DFT results

| formula | symmetry | case | theory | remark | result |
|---|---|---|---|---|---|
| NiPdSi2 | P2_1/m, monoclinic | - | r²SCAN | - | energy above hull 38 meV/atom; cohesive energy 4.99 eV/atom; states at Fermi level 0.32 per eV per atom; unenhanced Sommerfeld coefficient 3.00 mJ/(mol K²); density 6.86 g/cm³ |
| Sr4CaNb3O12 | Im-3m, cubic | - | r²SCAN | - | energy above hull 75 meV/atom; cohesive energy 6.26 eV/atom; states at Fermi level 0.28 per eV per atom; unenhanced Sommerfeld coefficient 13.2 mJ/(mol K²); density 5.20 g/cm³ |
| amorphous Hf95Si5 oxide | - | - | r²SCAN+rVV10 | a learned potential made the glass | vibrational entropy at 300 K 2.43 k_B per atom; zero-point energy 69.2 meV/atom |
| Zr5In3B | P6_3/mcm, hexagonal | - | r²SCAN | - | energy above hull 0.0 meV/atom; cohesive energy 5.16 eV/atom; states at Fermi level 0.58 per eV per atom; unenhanced Sommerfeld coefficient 12.33 mJ/(mol K²); density 7.23 g/cm³ |
| Nb2CBi2 | R-3m, rhombohedral | - | r²SCAN+rVV10 | - | energy above hull 28 meV/atom; cohesive energy 5.61 eV/atom; states at Fermi level 0.47 per eV per atom; unenhanced Sommerfeld coefficient 5.55 mJ/(mol K²); density 9.83 g/cm³; formation energy with spin-orbit coupling -0.319 eV/atom |
| (11-20)-oriented LaFe2Si surface | R-3m, rhombohedral | 6.1 Å film | PBEsol+DMFT | - | electronic heat capacity coefficient γ 91.16 mJ/(mol K²) |
| lead-tin yellow type I (Pb2SnO4) | P4_2/mbc, tetragonal | - | r²SCAN | - | isochoric heat capacity (50 K) 43.4 J/(mol K); isochoric heat capacity (100 K) 76.3 J/(mol K); isochoric heat capacity (200 K) 121.1 J/(mol K); isochoric heat capacity (298 K) 143.5 J/(mol K); isochoric heat capacity (600 K) 165.2 J/(mol K); isochoric heat capacity (1000 K) 171.5 J/(mol K) |
| Tm2AlTe | Cmcm, orthorhombic | - | r²SCAN, harmonic | - | ratio of the lowest phonon gap's upper edge to its lower (1 if there is no gap) by r2SCAN 1.08; zero-point energy by r2SCAN 25.4 meV per atom; vibrational entropy at 298 K by r2SCAN 158.8 J/(mol K) |
| Fe2S3N | C2/m, monoclinic | C2/m order with 50% unlike pairs | PBEsol+DMFT | - | electronic heat capacity coefficient γ 10.440 mJ/(mol K²) |
| V3FeAs4 | Pm, monoclinic | - | r²SCAN | - | energy above hull 38 meV/atom; cohesive energy 4.25 eV/atom; states at Fermi level 0.34 per eV per atom; unenhanced Sommerfeld coefficient 6.32 mJ/(mol K²); density 6.61 g/cm³ |
| Nb2Pd3 | Fmmm, orthorhombic | - | PBEsol+DMFT | - | electronic heat capacity coefficient γ 8.220 mJ/(mol K²) |
| NiPdAg | P4/nmm, tetragonal | - | r²SCAN | - | energy above hull 51 meV/atom; cohesive energy 3.87 eV/atom; states at Fermi level 0.54 per eV per atom; unenhanced Sommerfeld coefficient 3.78 mJ/(mol K²); density 10.6 g/cm³ |
| Sr3YRhO6 | R-3c, rhombohedral | - | r²SCAN | - | volume at 300 K 14.40 Å³/atom; density at 300 K 5.77 g/cm³; static bulk modulus 117 GPa; bulk modulus at 0 K 114 GPa; bulk modulus at 300 K 111 GPa; heat capacity at constant pressure at 300 K 232 J/(mol K) |
| RhAl6Si2 | P-62m, hexagonal | - | r²SCAN | - | energy above hull 70 meV/atom; cohesive energy 4.28 eV/atom; states at Fermi level 0.17 per eV per atom; unenhanced Sommerfeld coefficient 3.60 mJ/(mol K²); density 3.75 g/cm³ |
| amorphous S79Ge21 | - | - | r²SCAN+rVV10 | a learned potential made the glass | vibrational entropy at 300 K 3.74 k_B per atom; zero-point energy 43.5 meV/atom |
| SrPd5P2 | Immm, orthorhombic | - | r²SCAN | - | energy above hull 41 meV/atom; cohesive energy 4.36 eV/atom; states at Fermi level 0.66 per eV per atom; unenhanced Sommerfeld coefficient 12.40 mJ/(mol K²); density 8.29 g/cm³ |